Computed values

orthorhombic BaY2NiO5 (Immm) was studied in HSE06 (remark: not the ground state), where its net magnetic moment equals 2.00 μB per formula unit.
cuprite (Cu2O) was studied in r2SCAN, where its net magnetic moment equals 0.00 μB per formula unit.
BaSr4ZnBeTiN6 (P4/nmm) was studied in r2SCAN, where its net magnetic moment equals 0.00 μB per formula unit.
Within r2SCAN, rhombohedral Ag6ThF12 (R-3) is found to have a net magnetic moment of 2.00 μB per formula unit.
rhombohedral Co3InSnS2 (R-3m) was studied in r2SCAN, where its net magnetic moment equals 0.00 μB per formula unit.
monoclinic AgTe (P2_1/c) was studied in r2SCAN, where its net magnetic moment equals 0.00 μB per formula unit.
WFe3 (Pm-3m) was studied in LDA (VWN) (remark: another spin order may be lower), where its net magnetic moment equals 1.21 μB per formula unit.
hexagonal Gd3TiSb5 (P6_3/mcm) was studied in PBE+U (remark: another spin order may be lower), where its net magnetic moment equals 7.07 μB per formula unit.
BaEuAg2As2 (P-3m1) was studied in r2SCAN+rVV10, where its net magnetic moment equals 7.00 μB per formula unit.
Within RPBE, monoclinic MnFe2CoNi8 (C2/m) (remark: another spin order may be lower) is found to have a net magnetic moment of 15.59 μB per formula unit.
Be7P3ON9 (Pmm2) was studied in r2SCAN+rVV10, where its net magnetic moment equals 0.00 μB per formula unit.
tetragonal Ti2FeIr2PdAl2 (P-4m2) was studied in PBEsol (remark: another spin order may be lower), where its net magnetic moment equals 0.57 μB per formula unit.
Within r2SCAN, orthorhombic EuCa2Zn2 (Cmmm) (remark: another spin order may be lower) is found to have a net magnetic moment of 7.85 μB per formula unit.
Within r2SCAN, cubic FeGe53 (F-43m) is found to have a net magnetic moment of 0.00 μB per formula unit.
trigonal AgIrSbO6 (P-31c) was studied in r2SCAN, where its net magnetic moment equals 0.00 μB per formula unit.
rhombohedral LaBiFe2O6 (R32) was studied in PBEsol (remark: another spin order may be lower), where its net magnetic moment equals 6.04 μB per formula unit.
Within r2SCAN+rVV10, monoclinic Ti2Ni3Bi3 (C2/m) is found to have a net magnetic moment of 0.00 μB per formula unit.
Within HSE06, Al2SeO6 (P321) is found to have a net magnetic moment of 0.00 μB per formula unit.
Bi3GaTe6 (C2/m) was studied in r2SCAN+rVV10, where its net magnetic moment equals 0.00 μB per formula unit.
Within r2SCAN+rVV10, orthorhombic Cr2GeO4F2 (Pnma) (remark: not the ground state) is found to have a net magnetic moment of 6.00 μB per formula unit.
monoclinic GeTaN3 (Cc) was studied in r2SCAN, where its net magnetic moment equals 0.00 μB per formula unit.
tetragonal KGdAc2O4I2 (P4/mmm) was studied in r2SCAN+rVV10 (remark: the magnetic order is undecided), where its net magnetic moment equals 7.0 μB per formula unit.
Within r2SCAN+D4, trigonal PtTh2N2 (P-3m1) is found to have a net magnetic moment of 0.00 μB per formula unit.
Within LDA (VWN), rhombohedral SrEuCa12 (R-3) (remark: another spin order may be lower) is found to have a net magnetic moment of 7.65 μB per formula unit.
Within LDA, tetragonal TiReFeCo (P4mm) (remark: doubtful; another spin order may be lower) is found to have a net magnetic moment of 1.86 μB per formula unit.
La2Os3Rh (P63/mmc) was studied in LDA, where its net magnetic moment equals 0.00 μB per formula unit.
CdGaAsO (P63mc) was studied in r2SCAN+rVV10, where its net magnetic moment equals 0.00 μB per formula unit.
Within PBE, cubic ZrPtGe (F-43m) is found to have a net magnetic moment of 0.00 μB per formula unit.
Within r2SCAN, orthorhombic ThPb (Amm2) is found to have a net magnetic moment of 0.00 μB per formula unit.
YCu6O8Cl (Fm-3m) was studied in r2SCAN, where its net magnetic moment equals 2.00 μB per formula unit.
MnTiO4 (I41md) was studied in SCAN, where its net magnetic moment equals 0.00 μB per formula unit.
Within r2SCAN+rVV10, OsAsP (Pmn21) is found to have a net magnetic moment of 0.00 μB per formula unit.